Calculated properties

According to r2SCAN, cubic Cu3CrSe4 (space group P-43m, #215) has a vibrational entropy at 50 K of 38.4 J/(mol K), a vibrational entropy at 100 K of 104.8 J/(mol K), a vibrational entropy at 200 K of 212.0 J/(mol K), a vibrational entropy at 298 K of 284.0 J/(mol K), a vibrational entropy at 600 K of 419.2 J/(mol K) and a vibrational entropy at 1000 K of 520.0 J/(mol K). According to r2SCAN, monoclinic Y4FePd (space group C2/c, #15) has an energy above the convex hull of 118 meV per atom, a cohesive energy (E_coh) of 4.41 eV per atom, a density of states at the Fermi level of 0.80 per eV per atom, an unenhanced Sommerfeld coefficient γ of 11.28 mJ/(mol K²) and a theoretical density of 5.50 g/cm^3. At the r2SCAN level, orthorhombic Sc3CO2 (space group Immm, #71) shows an energy above the convex hull of 0.0 meV per atom, a cohesive energy (E_coh) of 6.79 eV per atom, a density of states at the Fermi level of 0.22 per eV per atom, an unenhanced Sommerfeld coefficient γ of 3.12 mJ/(mol K²) and a theoretical density of 4.28 g/cm^3. At the r²SCAN+U level, triclinic CrP4O12 (space group P-1, #2) shows a CV at 50 K of 36 J/(mol K), a CV at 100 K of 94 J/(mol K), a CV at 200 K of 194 J/(mol K), a CV at 298 K of 260 J/(mol K), a CV at 600 K of 357 J/(mol K) and a CV at 1000 K of 396 J/(mol K). At the PET-MAD, harmonic, at constant volume, on a structure that the potential relaxed and DFT didn't level, Ba2La2NbAs5 (space group Pmc21) shows a harmonic vibrational heat capacity at T = 298 K using a machine-learning force field (MLFF) of 241 J/(mol K). At the r2SCAN level, hexagonal VPd3 (space group P63/mmc, #194) shows an energy above the convex hull of 0.0 meV per atom, a cohesive energy (E_coh) of 4.53 eV per atom, a density of states at the Fermi level of 0.72 per eV per atom, an unenhanced Sommerfeld coefficient γ of 6.76 mJ/(mol K²) and a theoretical density of 10.58 g/cm^3. At the r²SCAN+rVV10 level, amorphous 73.9Al2O3·26.1HfO2 (remark: a learned potential made the glass) shows a vibrational entropy at room temperature of 1.71 k_B per atom and a ZPVE of 87.2 meV per atom. At the r2SCAN level, tetragonal ordered ZnSn0.5Ge0.5As2 (space group I-4, #82) shows a CV at 50 K of 30.4 J/(mol K), a CV at 100 K of 62.8 J/(mol K), a CV at 200 K of 87.2 J/(mol K), a CV at 298 K of 93.6 J/(mol K), a CV at 600 K of 98.4 J/(mol K) and a CV at 1000 K of 99.2 J/(mol K). According to r2SCAN, Ni5Sb2 with 8 of 20 Ni atoms replaced by Ag and 4 of 8 Sb atoms by Pb (remark: it fails the test of stability) has a relative formation volume ΔVf/V_elements of -10.78 %, a ΔHf of 0.0806 eV/atom and an energy above competing phases of 0.1534 eV/atom. According to PBEsol+DMFT, tetragonal HfTa2Nb3C6 (space group P4/mmm, #123) has a Sommerfeld coefficient γ of 9.49 mJ/(mol K²). At the r²SCAN, harmonic level, orthorhombic HfZrTiSi4SbSe (space group Amm2, #38) shows a ratio of the frequencies just above and just below the lowest phonon gap in r2SCAN (1 for a gapless spectrum) of 1, a ZPVE (r²SCAN) of 42.2 meV per atom and a lattice vibrational entropy (r2SCAN, T = 298 K) of 234.9 J/(mol K). According to PBEsol, trigonal AIS (AgInS2) (space group P3m1, #156) has a lowest zone-center optical phonon frequency (negative if imaginary) of 57.33 cm^-1, a mean linear expansion coefficient α at room temperature of 12.99 10⁻⁶/K, a linear thermal expansivity normal to the c-axis at room temperature of 11.67 10⁻⁶/K, an αc at room temperature of 15.64 10⁻⁶/K, a mean Gruneisen parameter ⟨γ⟩ (300 K) of 1.548 and a heat capacity at room temperature under constant pressure of 95.40 J/(mol K). At the r2SCAN level, Nb6ZnIn (space group Cmmm) shows an energy above the convex hull of 49 meV per atom, a cohesive energy (E_coh) of 5.35 eV per atom, a density of states at the Fermi level of 0.64 per eV per atom, an unenhanced Sommerfeld coefficient γ of 12.00 mJ/(mol K²) and a theoretical density of 8.58 g/cm^3. According to r2SCAN, tetragonal Y4ScSe4 (space group I4/m, #87) has an energy above the convex hull of 78 meV per atom, a cohesive energy (E_coh) of 5.11 eV per atom, a density of states at the Fermi level of 0.57 per eV per atom, an unenhanced Sommerfeld coefficient γ of 12.15 mJ/(mol K²) and a theoretical density of 5.34 g/cm^3. According to r2SCAN, orthorhombic Zn5Al3 (space group Cmmm, #65) has an energy above the convex hull of 42 meV per atom, a cohesive energy (E_coh) of 2.22 eV per atom, a density of states at the Fermi level of 0.27 per eV per atom, an unenhanced Sommerfeld coefficient γ of 5.20 mJ/(mol K²) and a theoretical density of 5.61 g/cm^3. At the r2SCAN level, monoclinic Sc6Te2S (space group C2/m, #12) shows an energy above the convex hull of 2 meV per atom, a cohesive energy (E_coh) of 4.61 eV per atom, a density of states at the Fermi level of 0.71 per eV per atom, an unenhanced Sommerfeld coefficient γ of 15.03 mJ/(mol K²), a theoretical density of 4.66 g/cm^3 and a ΔEf with SOC of -1.084 eV per atom.